AgSnGeTe<sub>3</sub> (P2<sub>1</sub>/m) by r²SCAN+rVV10 => energy above the hull (EAH) 93 meV per atom, cohesive energy 3.10 eV atom⁻¹, DOS at the Fermi level 0.30 per eV per atom, unrenormalised electronic heat capacity coefficient 4.20 mJ/(mol K²), D<sub>calc</sub> 6.75 g/cm3, E<sub>form</sub> (SOC) -0.065 eV atom⁻¹
Sc2Co3Ge5 (C2/c) by r2SCAN => energy above the hull (EAH) 14 meV per atom, cohesive energy 4.59 eV atom⁻¹, DOS at the Fermi level 0.35 per eV per atom, unrenormalised electronic heat capacity coefficient 8.2 mJ/(mol K²), D<sub>calc</sub> 6.96 g/cm3
SrGa<sub>4</sub>O<sub>7</sub> (Pmn2<sub>1</sub>) by r2SCAN => 50 K vibrational entropy 28 J/(mol K), 100 K vibrational entropy 83 J/(mol K), 200 K vibrational entropy 182 J/(mol K), 298 K vibrational entropy 264 J/(mol K), 600 K vibrational entropy 440 J/(mol K), 1000 K vibrational entropy 586 J/(mol K)
WN (Cm) by r2SCAN => energy above the hull (EAH) 31 meV per atom, cohesive energy 6.83 eV atom⁻¹, DOS at the Fermi level 0.10 per eV per atom, unrenormalised electronic heat capacity coefficient 0.50 mJ/(mol K²), D<sub>calc</sub> 15.09 g/cm3, E<sub>form</sub> (SOC) -0.425 eV atom⁻¹; vs measured: WN (phase not stated): density = 15940 kg/m³; WN (δ, WC-type, P-6m2): formation enthalpy = -24.5 kJ/mol (298 K)
Zn2TeSe (Cm) by r²SCAN+rVV10 => 50 K vibrational entropy 23.2 J/(mol K), 100 K vibrational entropy 60.4 J/(mol K), 200 K vibrational entropy 116.8 J/(mol K), 298 K vibrational entropy 154.0 J/(mol K), 600 K vibrational entropy 222.0 J/(mol K), 1000 K vibrational entropy 272.8 J/(mol K)
CuNbO<sub>3</sub> (P2<sub>1</sub>/c) by r2SCAN => 50 K vibrational entropy 10.5 J/(mol K), 100 K vibrational entropy 33.5 J/(mol K), 200 K vibrational entropy 78.5 J/(mol K), 298 K vibrational entropy 115.0 J/(mol K), 600 K vibrational entropy 192.0 J/(mol K), 1000 K vibrational entropy 253.0 J/(mol K)
Y<sub>2</sub>ScMgC (P4/mmm) by r2SCAN => energy above the hull (EAH) 17 meV per atom, cohesive energy 4.65 eV atom⁻¹, DOS at the Fermi level 0.83 per eV per atom, unrenormalised electronic heat capacity coefficient 9.80 mJ/(mol K²), D<sub>calc</sub> 3.73 g/cm3
RhPt<sub>3</sub>Al (Cmcm) by r2SCAN => energy above the hull (EAH) 61 meV per atom, cohesive energy 5.74 eV atom⁻¹, DOS at the Fermi level 0.80 per eV per atom, unrenormalised electronic heat capacity coefficient 9.35 mJ/(mol K²), D<sub>calc</sub> 16.28 g/cm3, E<sub>form</sub> (SOC) -0.513 eV atom⁻¹